When cubic CaZrCl6 in Fm-3m, cubic is calculated with HSE, the minimum optical phonon frequency ω_min at the Γ point (imaginary modes negative) is -34.64 cm-1.